Computed values

Pt$_2$YGe$_2$ (P4/nmm, No. 129) | r²SCAN | E_above_hull 16 meV/atom | crystal binding energy relative to isolated atoms 5.58 eV/atom | electronic DOS g(E$_F$) 0.50 per eV per atom | band-structure Sommerfeld coefficient γ$_{band}$ 5.90 mJ/(mol K²) | volumetric mass density 11.25 g cm⁻³ | energy of formation including the spin-orbit interaction -0.918 eV/atom
Re$_2$Rb$_3$O$_8$ (R$\bar{3}$m, No. 166) | r²SCAN | E_above_hull 12 meV/atom | crystal binding energy relative to isolated atoms 5.07 eV/atom | electronic DOS g(E$_F$) 0.54 per eV per atom | band-structure Sommerfeld coefficient γ$_{band}$ 16.6 mJ/(mol K²) | volumetric mass density 5.12 g cm⁻³ | energy of formation including the spin-orbit interaction -1.975 eV/atom
Sn$_2$CuPd (P2$_1$/m, No. 11) | r²SCAN | E_above_hull 75 meV/atom | crystal binding energy relative to isolated atoms 3.81 eV/atom | electronic DOS g(E$_F$) 0.32 per eV per atom | band-structure Sommerfeld coefficient γ$_{band}$ 3.04 mJ/(mol K²) | volumetric mass density 9.06 g cm⁻³ | energy of formation including the spin-orbit interaction -0.173 eV/atom
GaCuSr (P2$_1$3, No. 198) | r²SCAN | E_above_hull 18 meV/atom | crystal binding energy relative to isolated atoms 3.18 eV/atom | electronic DOS g(E$_F$) 0.24 per eV per atom | band-structure Sommerfeld coefficient γ$_{band}$ 1.74 mJ/(mol K²) | volumetric mass density 5.19 g cm⁻³
AgFeSc$_3$ (P2$_1$/m, No. 11) | r²SCAN | E_above_hull 84 meV/atom | crystal binding energy relative to isolated atoms 4.01 eV/atom | electronic DOS g(E$_F$) 0.67 per eV per atom | band-structure Sommerfeld coefficient γ$_{band}$ 7.90 mJ/(mol K²) | volumetric mass density 4.86 g cm⁻³
GaIrRhMg (F$\bar{4}$3m, No. 216) | r²SCAN | E_above_hull 2 meV/atom | crystal binding energy relative to isolated atoms 4.90 eV/atom | electronic DOS g(E$_F$) 0.25 per eV per atom | band-structure Sommerfeld coefficient γ$_{band}$ 2.36 mJ/(mol K²) | volumetric mass density 11.57 g cm⁻³ | energy of formation including the spin-orbit interaction -0.608 eV/atom
In$_2$AuMg (Cmcm, No. 63) | r²SCAN | E_above_hull 53 meV/atom | crystal binding energy relative to isolated atoms 2.78 eV/atom | electronic DOS g(E$_F$) 0.33 per eV per atom | band-structure Sommerfeld coefficient γ$_{band}$ 3.16 mJ/(mol K²) | volumetric mass density 8.55 g cm⁻³ | energy of formation including the spin-orbit interaction -0.312 eV/atom
Bi$_2$InMg$_2$ (P2$_1$/m, No. 11) | r2SCAN+rVV10 | E_above_hull 55 meV/atom | crystal binding energy relative to isolated atoms 2.44 eV/atom | electronic DOS g(E$_F$) 0.27 per eV per atom | band-structure Sommerfeld coefficient γ$_{band}$ 3.25 mJ/(mol K²) | volumetric mass density 6.98 g cm⁻³ | energy of formation including the spin-orbit interaction -0.151 eV/atom
Ga$_3$Ni$_2$Gd (P6/mmm, No. 191) | r²SCAN | E_above_hull 8 meV/atom | crystal binding energy relative to isolated atoms 4.22 eV/atom | electronic DOS g(E$_F$) 0.48 per eV per atom | band-structure Sommerfeld coefficient γ$_{band}$ 6.84 mJ/(mol K²) | volumetric mass density 8.62 g cm⁻³
AuCuTa$_2$ (P4mm, No. 99) | r²SCAN | E_above_hull 82 meV/atom | crystal binding energy relative to isolated atoms 5.83 eV/atom | electronic DOS g(E$_F$) 0.66 per eV per atom | band-structure Sommerfeld coefficient γ$_{band}$ 6.28 mJ/(mol K²) | volumetric mass density 15.94 g cm⁻³ | energy of formation including the spin-orbit interaction -0.041 eV/atom
SnCe$_2$Rb$_3$S$_6$ (C2/m, No. 12) | r2SCAN+rVV10 | E_above_hull 27 meV/atom | crystal binding energy relative to isolated atoms 4.48 eV/atom | electronic DOS g(E$_F$) 0.93 per eV per atom | band-structure Sommerfeld coefficient γ$_{band}$ 26.3 mJ/(mol K²) | volumetric mass density 4.08 g cm⁻³ | energy of formation including the spin-orbit interaction -1.715 eV/atom
Y3CoCu2 (Pnma) | r²SCAN | E_above_hull 67 meV/atom | crystal binding energy relative to isolated atoms 4.28 eV/atom | electronic DOS g(E$_F$) 0.67 per eV per atom | band-structure Sommerfeld coefficient γ$_{band}$ 9.48 mJ/(mol K²) | volumetric mass density 5.81 g cm⁻³
Cu$_5$GeP (P4/mmm, No. 123) | r²SCAN | E_above_hull 34 meV/atom | crystal binding energy relative to isolated atoms 3.84 eV/atom | electronic DOS g(E$_F$) 0.26 per eV per atom | band-structure Sommerfeld coefficient γ$_{band}$ 4.27 mJ/(mol K²) | volumetric mass density 7.77 g cm⁻³
NbMn6Ge6 (P6/mmm) | r²SCAN | E_above_hull 30 meV/atom | crystal binding energy relative to isolated atoms 3.96 eV/atom | electronic DOS g(E$_F$) 0.24 per eV per atom | band-structure Sommerfeld coefficient γ$_{band}$ 7.4 mJ/(mol K²) | volumetric mass density 7.88 g cm⁻³
Sn$_2$SbTe (R3m, No. 160) | r2SCAN+rVV10 | E_above_hull 84 meV/atom | crystal binding energy relative to isolated atoms 3.12 eV/atom | electronic DOS g(E$_F$) 0.51 per eV per atom | band-structure Sommerfeld coefficient γ$_{band}$ 4.80 mJ/(mol K²) | volumetric mass density 6.52 g cm⁻³ | energy of formation including the spin-orbit interaction -0.063 eV/atom
TiNbV4 (F-43m) | r²SCAN | E_above_hull 62 meV/atom | crystal binding energy relative to isolated atoms 4.95 eV/atom | electronic DOS g(E$_F$) 1.65 per eV per atom | band-structure Sommerfeld coefficient γ$_{band}$ 23.28 mJ/(mol K²) | volumetric mass density 6.40 g cm⁻³
CoMgGe (P4/nmm, No. 129) | r²SCAN | E_above_hull 0.0 meV/atom | crystal binding energy relative to isolated atoms 3.65 eV/atom | electronic DOS g(E$_F$) 0.41 per eV per atom | band-structure Sommerfeld coefficient γ$_{band}$ 2.91 mJ/(mol K²) | volumetric mass density 5.69 g cm⁻³
Pd$_3$MgSc$_2$ (P$\bar{3}$m1, No. 164) | r²SCAN | E_above_hull 0.0 meV/atom | crystal binding energy relative to isolated atoms 4.54 eV/atom | electronic DOS g(E$_F$) 0.52 per eV per atom | band-structure Sommerfeld coefficient γ$_{band}$ 7.38 mJ/(mol K²) | volumetric mass density 6.97 g cm⁻³
Mn$_4$C (Pm$\bar{3}$m, No. 221) | r²SCAN | E_above_hull 0.0 meV/atom | crystal binding energy relative to isolated atoms 4.18 eV/atom | electronic DOS g(E$_F$) 0.42 per eV per atom | band-structure Sommerfeld coefficient γ$_{band}$ 4.95 mJ/(mol K²) | volumetric mass density 6.02 g cm⁻³
Co$_2$Hf$_3$ (C2/m, No. 12) | r²SCAN | E_above_hull 95 meV/atom | crystal binding energy relative to isolated atoms 5.94 eV/atom | electronic DOS g(E$_F$) 0.69 per eV per atom | band-structure Sommerfeld coefficient γ$_{band}$ 8.15 mJ/(mol K²) | volumetric mass density 12.59 g cm⁻³ | energy of formation including the spin-orbit interaction -0.245 eV/atom
Pd$_8$MnSb$_2$ (Imm2, No. 44) | r²SCAN | E_above_hull 66 meV/atom | crystal binding energy relative to isolated atoms 4.11 eV/atom | electronic DOS g(E$_F$) 0.45 per eV per atom | band-structure Sommerfeld coefficient γ$_{band}$ 11.6 mJ/(mol K²) | volumetric mass density 10.57 g cm⁻³ | energy of formation including the spin-orbit interaction -0.361 eV/atom
AlZnPd$_6$ (P4/mmm, No. 123) | r²SCAN | E_above_hull 58 meV/atom | crystal binding energy relative to isolated atoms 4.17 eV/atom | electronic DOS g(E$_F$) 0.88 per eV per atom | band-structure Sommerfeld coefficient γ$_{band}$ 16.64 mJ/(mol K²) | volumetric mass density 10.45 g cm⁻³
ZnIr$_2$Rh$_9$ (P4/mmm, No. 123) | r²SCAN | E_above_hull 25 meV/atom | crystal binding energy relative to isolated atoms 5.45 eV/atom | electronic DOS g(E$_F$) 1.05 per eV per atom | band-structure Sommerfeld coefficient γ$_{band}$ 29.8 mJ/(mol K²) | volumetric mass density 13.82 g cm⁻³ | energy of formation including the spin-orbit interaction -0.069 eV/atom
Al$_8$IrRh$_2$ (Cm, No. 8) | r²SCAN | E_above_hull 115 meV/atom | crystal binding energy relative to isolated atoms 4.91 eV/atom | electronic DOS g(E$_F$) 0.30 per eV per atom | band-structure Sommerfeld coefficient γ$_{band}$ 7.8 mJ/(mol K²) | volumetric mass density 6.00 g cm⁻³ | energy of formation including the spin-orbit interaction -0.656 eV/atom